DFT results

monoclinic La₄BiSb₂Te (P2/m, no. 10) | r²SCAN+rVV10 | unscreened intraband plasma energy: 3.04 eV | lowest volume plasmon energy Ep: 0.86 eV | photon-energy span of the clear window above the plasmon: 0.23 eV | αs (opaque sample): 64 % | luminous transmittance T_lum for a 10 nm thin film: 39 % | hyperbolic bandwidth: 0.00 eV
tetragonal Mg₃In (I4/mmm, no. 139) | DFT (r2SCAN) | unscreened intraband plasma energy: 8.02 eV | smallest principal Drude plasma energy ħω_p: 7.95 eV | lowest volume plasmon energy Ep: 11.31 eV | quasi-static Q_LSPR (−ε1/ε2) at 633 nm: 2.2 | αs (opaque sample): 14 % | luminous transmittance T_lum for a 10 nm thin film: 19 %
monoclinic Ba₈RhPt₂In (P2/m, no. 10) | DFT (r2SCAN) | unscreened intraband plasma energy: 1.64 eV | smallest principal Drude plasma energy ħω_p: 1.54 eV | lowest volume plasmon energy Ep: 8.66 eV | quasi-static Q_LSPR (−ε1/ε2) at 633 nm: 0.39 | αs (opaque sample): 52 % | luminous transmittance T_lum for a 10 nm thin film: 47 %
tetragonal YTaGa (P4/nmm, no. 129) | DFT (r2SCAN) | unscreened intraband plasma energy: 3.45 eV | smallest principal Drude plasma energy ħω_p: 0.99 eV | lowest volume plasmon energy Ep: 15.71 eV | quasi-static Q_LSPR (−ε1/ε2) at 633 nm: 0.13 | αs (opaque sample): 46 % | luminous transmittance T_lum for a 10 nm thin film: 28 %
ThMo2Si2C (P4/mmm) | DFT (r2SCAN) | unscreened intraband plasma energy: 3.90 eV | smallest principal Drude plasma energy ħω_p: 3.81 eV | lowest volume plasmon energy Ep: 17.51 eV | quasi-static Q_LSPR (−ε1/ε2) at 633 nm: 0.03 | αs (opaque sample): 44 % | luminous transmittance T_lum for a 10 nm thin film: 26 %
Pd5In (P-62m) | DFT (r2SCAN) | unscreened intraband plasma energy: 4.75 eV | smallest principal Drude plasma energy ħω_p: 4.15 eV | quasi-static Q_LSPR (−ε1/ε2) at 633 nm: 0.45 | αs (opaque sample): 34 % | luminous transmittance T_lum for a 10 nm thin film: 25 % | hyperbolic bandwidth: 0.00 eV
HfFe4B (P6/mmm) | DFT (r2SCAN) | unscreened intraband plasma energy: 3.81 eV | smallest principal Drude plasma energy ħω_p: 3.49 eV | lowest volume plasmon energy Ep: 17.55 eV | quasi-static Q_LSPR (−ε1/ε2) at 633 nm: 0.02 | αs (opaque sample): 39 % | luminous transmittance T_lum for a 10 nm thin film: 20 %
orthorhombic CeNiRu₂B₂ (Cmmm, no. 65) | DFT (r2SCAN) | unscreened intraband plasma energy: 3.39 eV | smallest principal Drude plasma energy ħω_p: 2.94 eV | lowest volume plasmon energy Ep: 13.22 eV | αs (opaque sample): 43 % | luminous transmittance T_lum for a 10 nm thin film: 18 % | hyperbolic bandwidth: 0.00 eV
orthorhombic Ca₂Rh₃P₃ (Immm, no. 71) | DFT (r2SCAN) | unscreened intraband plasma energy: 2.78 eV | smallest principal Drude plasma energy ħω_p: 1.87 eV | lowest volume plasmon energy Ep: 18.02 eV | quasi-static Q_LSPR (−ε1/ε2) at 633 nm: 0.09 | αs (opaque sample): 46 % | luminous transmittance T_lum for a 10 nm thin film: 31 %
tetragonal BaPdIn₂Si (I4mm, no. 107) | DFT (r2SCAN) | unscreened intraband plasma energy: 5.03 eV | smallest principal Drude plasma energy ħω_p: 4.67 eV | lowest volume plasmon energy Ep: 11.71 eV | αs (opaque sample): 43 % | luminous transmittance T_lum for a 10 nm thin film: 22 % | hyperbolic bandwidth: 0.00 eV
cubic ScRhCuIn (F4̄3m, no. 216) | DFT (r2SCAN) | unscreened intraband plasma energy: 5.56 eV | lowest volume plasmon energy Ep: 12.94 eV | quasi-static Q_LSPR (−ε1/ε2) at 633 nm: 0.15 | αs (opaque sample): 42 % | luminous transmittance T_lum for a 10 nm thin film: 40 % | mean ε2 over 800–2500 nm (interband only, no Drude term): 25
rhombohedral Fe₆ZnInN₂ (R3̄m, no. 166) | DFT (r2SCAN) | unscreened intraband plasma energy: 2.27 eV | smallest principal Drude plasma energy ħω_p: 1.86 eV | lowest volume plasmon energy Ep: 14.96 eV | αs (opaque sample): 51 % | luminous transmittance T_lum for a 10 nm thin film: 29 % | hyperbolic bandwidth: 0.00 eV
ScTiCo2 (P4/mmm) | DFT (r2SCAN) | unscreened intraband plasma energy: 4.82 eV | lowest volume plasmon energy Ep: 14.81 eV | αs (opaque sample): 48 % | luminous transmittance T_lum for a 10 nm thin film: 19 % | hyperbolic bandwidth: 0.00 eV | mean ε2 over 800–2500 nm (interband only, no Drude term): 9.8
rhombohedral Pd₃Pb₂S₂ (R3̄m, no. 166) | DFT (r2SCAN) | unscreened intraband plasma energy: 1.77 eV | smallest principal Drude plasma energy ħω_p: 1.61 eV | lowest volume plasmon energy Ep: 14.76 eV | αs (opaque sample): 49 % | luminous transmittance T_lum for a 10 nm thin film: 29 % | hyperbolic bandwidth: 0.00 eV
BaMgGa3 (I-4m2) | DFT (r2SCAN) | unscreened intraband plasma energy: 4.05 eV | smallest principal Drude plasma energy ħω_p: 3.25 eV | lowest volume plasmon energy Ep: 11.69 eV | αs (opaque sample): 43 % | luminous transmittance T_lum for a 10 nm thin film: 19 % | hyperbolic bandwidth: 0.00 eV
tetragonal La₂ScPd₄Si₃ (P4̄m2, no. 115) | DFT (r2SCAN) | unscreened intraband plasma energy: 3.40 eV | smallest principal Drude plasma energy ħω_p: 2.46 eV | lowest volume plasmon energy Ep: 13.86 eV | quasi-static Q_LSPR (−ε1/ε2) at 633 nm: 0.04 | αs (opaque sample): 46 % | luminous transmittance T_lum for a 10 nm thin film: 34 %
cubic AcS (Fm3̄m, no. 225) | r²SCAN+rVV10 | unscreened intraband plasma energy: 6.14 eV | lowest volume plasmon energy Ep: 2.79 eV | threshold photon energy ħω_ib for interband absorption: 0.46 eV | photon-energy span of the clear window above the plasmon: 1.44 eV | quasi-static Q_LSPR (−ε1/ε2) at 633 nm: 3.2 | αs (opaque sample): 27 %
ScAu (Pm-3m) | DFT (r2SCAN) | unscreened intraband plasma energy: 5.91 eV | lowest volume plasmon energy Ep: 11.99 eV | quasi-static Q_LSPR (−ε1/ε2) at 633 nm: 0.53 | αs (opaque sample): 41 % | luminous transmittance T_lum for a 10 nm thin film: 61 % | mean ε2 over 800–2500 nm (interband only, no Drude term): 17
monoclinic La₂Ru₂Sn₂N (C2/m, no. 12) | DFT (r2SCAN) | unscreened intraband plasma energy: 2.41 eV | smallest principal Drude plasma energy ħω_p: 1.47 eV | lowest volume plasmon energy Ep: 13.73 eV | αs (opaque sample): 49 % | luminous transmittance T_lum for a 10 nm thin film: 26 % | hyperbolic bandwidth: 0.00 eV
tetragonal LaCuAuSi₂ (I4̄m2, no. 119) | DFT (r2SCAN) | unscreened intraband plasma energy: 4.63 eV | smallest principal Drude plasma energy ħω_p: 4.50 eV | lowest volume plasmon energy Ep: 14.62 eV | threshold photon energy ħω_ib for interband absorption: 0.37 eV | αs (opaque sample): 47 % | luminous transmittance T_lum for a 10 nm thin film: 26 %
tetragonal Y₂MnGaC (P4/mmm, no. 123) | DFT (r2SCAN) | unscreened intraband plasma energy: 3.35 eV | smallest principal Drude plasma energy ħω_p: 2.89 eV | lowest volume plasmon energy Ep: 14.24 eV | αs (opaque sample): 49 % | luminous transmittance T_lum for a 10 nm thin film: 25 % | hyperbolic bandwidth: 0.00 eV
monoclinic Mg₂Zn₃Ga₂ (C2/m, no. 12) | DFT (r2SCAN) | unscreened intraband plasma energy: 6.94 eV | smallest principal Drude plasma energy ħω_p: 4.84 eV | lowest volume plasmon energy Ep: 12.66 eV | quasi-static Q_LSPR (−ε1/ε2) at 633 nm: 0.48 | αs (opaque sample): 26 % | luminous transmittance T_lum for a 10 nm thin film: 13 %
Cu6Zn2Ge (P-1) | DFT (r2SCAN) | unscreened intraband plasma energy: 7.30 eV | smallest principal Drude plasma energy ħω_p: 7.12 eV | lowest volume plasmon energy Ep: 14.93 eV | quasi-static Q_LSPR (−ε1/ε2) at 633 nm: 1.3 | αs (opaque sample): 22 % | luminous transmittance T_lum for a 10 nm thin film: 30 %
LaRh5Si2 (Immm) | DFT (r2SCAN) | unscreened intraband plasma energy: 3.83 eV | smallest principal Drude plasma energy ħω_p: 3.38 eV | lowest volume plasmon energy Ep: 20.37 eV | quasi-static Q_LSPR (−ε1/ε2) at 633 nm: 0.15 | αs (opaque sample): 38 % | luminous transmittance T_lum for a 10 nm thin film: 21 %
cubic TiFeNiGa (F4̄3m, no. 216) | DFT (r2SCAN) | unscreened intraband plasma energy: 3.27 eV | lowest volume plasmon energy Ep: 16.08 eV | αs (opaque sample): 47 % | luminous transmittance T_lum for a 10 nm thin film: 22 % | mean ε2 over 800–2500 nm (interband only, no Drude term): 32
SrCuGe (P-6m2) | DFT (r2SCAN) | unscreened intraband plasma energy: 4.77 eV | smallest principal Drude plasma energy ħω_p: 2.16 eV | lowest volume plasmon energy Ep: 3.11 eV | photon-energy span of the clear window above the plasmon: 0.00 eV | quasi-static Q_LSPR (−ε1/ε2) at 633 nm: 0.70 | αs (opaque sample): 43 %
tetragonal V₆Ga₂C (I4/mmm, no. 139) | DFT (r2SCAN) | unscreened intraband plasma energy: 2.26 eV | smallest principal Drude plasma energy ħω_p: 2.07 eV | αs (opaque sample): 43 % | luminous transmittance T_lum for a 10 nm thin film: 21 % | mean ε2 over 800–2500 nm (interband only, no Drude term): 41
rhombohedral Li₆Pt₂Cu (R3̄m, no. 166) | DFT (r2SCAN) | unscreened intraband plasma energy: 5.78 eV | smallest principal Drude plasma energy ħω_p: 4.55 eV | lowest volume plasmon energy Ep: 7.57 eV | quasi-static Q_LSPR (−ε1/ε2) at 633 nm: 0.51 | αs (opaque sample): 38 %
orthorhombic ZrMn₂BC (Cmcm, no. 63) | DFT (r2SCAN) | unscreened intraband plasma energy: 2.42 eV | smallest principal Drude plasma energy ħω_p: 1.42 eV | lowest volume plasmon energy Ep: 19.83 eV | αs (opaque sample): 43 % | luminous transmittance T_lum for a 10 nm thin film: 20 % | hyperbolic bandwidth: 0.00 eV
Ca4PdPt2Ag (R-3m) | DFT (r2SCAN) | unscreened intraband plasma energy: 4.48 eV | lowest volume plasmon energy Ep: 10.02 eV | quasi-static Q_LSPR (−ε1/ε2) at 633 nm: 1.1 | αs (opaque sample): 34 % | luminous transmittance T_lum for a 10 nm thin film: 39 % | hyperbolic bandwidth: 0.00 eV
tetragonal Sc₂MnAg (P4/mmm, no. 123) | DFT (r2SCAN) | unscreened intraband plasma energy: 4.89 eV | smallest principal Drude plasma energy ħω_p: 4.68 eV | lowest volume plasmon energy Ep: 11.98 eV | quasi-static Q_LSPR (−ε1/ε2) at 633 nm: 0.30 | αs (opaque sample): 43 % | luminous transmittance T_lum for a 10 nm thin film: 46 %
orthorhombic Ca₅Mg₂Ni₂ (Cmce, no. 64) | DFT (r2SCAN) | unscreened intraband plasma energy: 2.80 eV | smallest principal Drude plasma energy ħω_p: 2.32 eV | lowest volume plasmon energy Ep: 9.67 eV | quasi-static Q_LSPR (−ε1/ε2) at 633 nm: 0.75 | αs (opaque sample): 33 % | luminous transmittance T_lum for a 10 nm thin film: 42 %